We ran rev-vdW-DF2 on triclinic InSeH (P1) and found that its lowest ω_opt(Γ) (< 0 if imaginary) is -55.39 cm^-1.
When rhombohedral Al2Cs3H3F6 (R-3c) is calculated with r²SCAN+rVV10, the magnetic moment per atom is 0.00 μB/atom.
We ran Meep, on r²SCAN on hexagonal hafnium telluride (HfTe) (P-6m2) and found that its wire-grid polarizer extinction ratio at 365 nm is 26.4 dB and its transmittance of the wire-grid polariser at a wavelength of 365 nm is 66 %.
When monoclinic Na5Mg2Tl4 intermetallic (P2/m) is calculated with DFT (r2SCAN), the ρλ along the worst axis is 38.3 ×10⁻¹⁶ Ω m².
When a Te vacancy (VTe) in orthorhombic CdCu2SiTe2S2 (Fmm2) (Δμ at the growth limit of lowest defect ΔHf) is calculated with r²SCAN with HSE06 band edges (remark: further charges may be stable), the defect formation enthalpy with the Fermi energy at midgap is 1.35 eV.
We ran PET-OMat-S (machine-learned potential) on hexagonal calcium magnesium germanide (CaMgGe) (P-62m) (uniaxial strain ε = +0.8% along [0001]) and found that its strain-induced change in total energy is 0.365 meV per atom and its uniaxial stress (tension positive) is 0.619 GPa.
When monoclinic niobium disulfide (NbS2) (C2/m) is calculated with r²SCAN+rVV10, the Drude plasma frequency for E ∥ a is 1.50 eV, the unscreened plasma frequency along b is 3.35 eV, the c-axis plasma frequency is 1.89 eV and the ωp (maximum over directions) is 3.35 eV.
We ran r²SCAN+rVV10 on the (10-1) face of monoclinic titanium telluride (Ti2Te3) (P2_1/m) (terminated by Te over Te and TiTe) and found that its outward relaxation of surface Te atoms relative to the slab center is -0.01 Å.